Simulation summary

compound	space group	system	theory	remark	coefficient of the T-linear term in the electronic heat capacity [mJ/(mol K²)]
NbRhCoGa	F-43m, no. 216	(110) surface plane, 4.3-Å-thick slab	PBEsol+DMFT	-	12.432
BaNi	P63/mmc	on the lattice of BaPt	PBEsol+DMFT	-	1.610
Heusler NbCo2Al	-	-	PBEsol+DMFT	-	27.076
Ta10VMo	C2/m, no. 12	-	PBEsol+DMFT	-	39.64
CrPt	P4/mmm, no. 123	-	PBEsol+DMFT	not the ground state	21.50
Y2Ni2Ga	Immm, no. 71	-	PBEsol+DMFT	-	8.305
MgMn2NAs	Cmcm	-	PBEsol+DMFT	-	28.985
Mg2V3O8	C2/m	(100) surface, 4.9 Å film	PBEsol+DMFT	-	173.4
MgLaNi2P2	P-3m1, no. 164	(11-20) surface plane, 7.9-Å-thick slab	PBEsol+DMFT	-	10.224
VS2	R-3m, no. 166	-	PBEsol+DMFT	-	10.686
C11b Zr2Pd	-	+4.5% shear, axes [110] and [001]	PBEsol+DMFT	-	5.451
LaCoSiP	P4/nmm	-	PBEsol+DMFT	-	11.636
MoCu5	P2/m	-	PBEsol+DMFT	-	9.300
VIr2Zn	P4/mmm, no. 123	(001) plane strained biaxially by -1%	PBEsol+DMFT	-	9.040
Hf2Pt2Co2ZnGa	P-4m2, no. 115	uniaxial [110] strain of +2.25%, laterally clamped	PBEsol+DMFT	-	53.248
WMoCo	P3m1, no. 156	-	PBEsol+DMFT	-	15.306
FeCo5	P-62m	-	PBEsol+DMFT	-	72.06
LaNiO2	P4/mmm	+2.4% uniaxial strain along [001]	PBEsol+DMFT	-	27.016
CrRuFe2	P4/mmm, no. 123	-	PBEsol+DMFT	-	20.512
HfRuSb	F-43m	(110) surface, 4.4 Å film	PBEsol+DMFT	-	9.384
MoFe4Rh	F-43m	-	PBEsol+DMFT	-	148.44
ScPdNiGa	F-43m, no. 216	-	PBEsol+DMFT	-	5.840
Rh6CuNiAl4	I4/mmm, no. 139	(001) plane strained biaxially by +2.4%	PBEsol+DMFT	-	35.92
MoIr5	Cmmm, no. 65	external pressure of 12 GPa	PBEsol+DMFT	-	10.572